Computed values

Task: estimate the PBE result for Ba3I5Cl (P2_1/m).
Answer: unit-cell volume 1309 Å³ and number of formula units Z 2

Q: What does SCAN give for hexagonal close-packed Ta?
A: The unit-cell volume is 36.13 Å³ and the number of atoms in the cell is 2.

Q: What does r2SCAN give for Cs2Cd2SPo2 (C2/m)?
A: The unit-cell volume (14 atoms) is 559.4 Å³ and the volume per atom is 39.96 Å³.

Task: estimate the PBE result for ScInN2 (scandium indium nitride) (Cm).
Answer: unit-cell volume 295.0 Å³, number of formula units Z 6 and volume per atom 12.29 Å³

Task: estimate the LDA result for ThRu2Ge2 (thorium ruthenium germanide) (I4/mmm).
Answer: unit-cell volume (10 atoms) 175.7 Å³ and volume per atom 17.57 Å³

Q: What does PET-OMat-S (machine-learned potential) give for CdHgSnS4 (I-4)?
A: The unit-cell volume (14 atoms) is 376.1 Å³ and the volume per atom is 26.87 Å³.

Q: What does PBE give for Ge2SiN4 (I-42d)?
A: The unit-cell volume is 310.0 Å³, the number of formula units Z is 4 and the volume per atom is 11.07 Å³.

Q: What does HSE06+D3 give for B2 HoRh?
A: The unit-cell volume (2 atoms) is 36.72 Å³ and the volume per atom is 18.36 Å³.

Q: What does r2SCAN give for LiAlMn4Se8 (lithium aluminum manganese selenide) (F-43m) (remark: not the ground state)?
A: The unit-cell volume (56 atoms) is 1212 Å³.

Task: estimate the r2SCAN result for Nb5Ni4P4 (I4/m).
Answer: unit-cell volume (Z = 2) 346.3 Å³

Task: estimate the SevenNet-l3i5 (machine-learned potential) result for Al3V3N8 (P-6).
Answer: unit-cell volume (Z = 1) 178.6 Å³

Task: estimate the PET-OMAD-S (machine-learned potential) result for SrCaLa4C2Sn2 (I4/mmm).
Answer: unit-cell volume 543.0 Å³ and number of formula units Z 2

Task: estimate the r2SCAN+rVV10 result for K2C2O4 (Pbam).
Answer: unit-cell volume (Z = 2) 220.6 Å³

Q: What does SevenNet-l3i5 (machine-learned potential) give for Sn7Ge6Si3 (Pm)?
A: The unit-cell volume is 441.7 Å³ and the number of formula units Z is 1.

Q: What does PBEsol give for Sr2HfZrO6 (P4/m)?
A: The unit-cell volume is 136.3 Å³ and the number of formula units Z is 1.

Q: What does r2SCAN give for Zr3MnN (zirconium manganese nitride) (Cmcm)?
A: The unit-cell volume (20 atoms) is 345.8 Å³.

Task: estimate the r2SCAN result for Zr2VSi (P4/nmm).
Answer: unit-cell volume 1438 Å³ and number of formula units Z 20

Task: estimate the LDA result for SrMgBeN2 (strontium magnesium beryllium nitride) (I4mm).
Answer: unit-cell volume (Z = 2) 139.4 Å³

Q: What does r2SCAN+D3(BJ) give for HfAuCl6 (hafnium gold chloride) (P-1)?
A: The unit-cell volume (Z = 1) is 199.4 Å³.

Task: estimate the SCAN result for the Sc-Pt compound ScPt7 (Fm-3m).
Answer: unit-cell volume (Z = 4) 480.9 Å³

Task: estimate the r2SCAN result for HfZr3Se8 (hafnium zirconium selenide) (P-43m).
Answer: unit-cell volume (12 atoms) 286.9 Å³ and volume per atom 23.90 Å³

Q: What does LDA give for CdHg2S3 (cadmium mercury sulfide) (Cc)?
A: The unit-cell volume (24 atoms) is 585.2 Å³ and the volume per atom is 24.38 Å³.

Q: What does r2SCAN give for TiAsO4F (C2/m)?
A: The unit-cell volume (28 atoms) is 380.0 Å³.

Q: What does r2SCAN give for HgSnAs (C2)?
A: The unit-cell volume (12 atoms) is 330.6 Å³.